Computed values

Compound & Space group & System & Theory & Result & observed \\
\hline
AlIrAgCu & No. 156 & - & PET-MAD-S 1.6 (machine-learned potential) & lowest zone-center optical phonon frequency (negative if imaginary) 62.00 cm^-1 & - \\
MnCr$_5$O$_{16}$ & No. 2 & - & r2SCAN+U & E$_{form}$ -1.6 eV per atom & - \\
rock salt HfC & No. 225 & at 4 gigapascals & GGA-PBEsol & cell parameter a 4.582 Å; density 13.15 g/cm^3; mean nearest-neighbour distance 2.291 Å; minimum first-shell coordination distance d$_{min}$ of C 2.291 Å; maximum first-shell C–neighbour separation r$_{max}$ 2.291 Å; dilatation ΔV/V -1.505 % & HfC (B1, Fm-3m) at ambient pressure: a = 4.648 Å; HfC (fcc, Fm-3m) at ambient pressure: density 12.3 g/cm³ \\
SrAs$_2$O$_6$ & No. 162 & - & PBEsol, quasi-harmonic to first order & direction-averaged linear CTE at 300 K from PBEsol 6.1 ×10⁻⁶ K⁻¹; average linear thermal expansion coefficient from 300 to 1000 K calculated with PBEsol 7.6 ×10⁻⁶ K⁻¹; average Grüneisen parameter at 300 K (PBEsol) 0.84; a-axis thermal expansion coefficient at 300 K (PBEsol) 6.2 ×10⁻⁶ K⁻¹; PBEsol linear thermal expansion coefficient along the b axis at 300 K 6.2 ×10⁻⁶ K⁻¹; PBEsol linear thermal expansion coefficient along the c axis at 300 K 5.8 ×10⁻⁶ K⁻¹ & - \\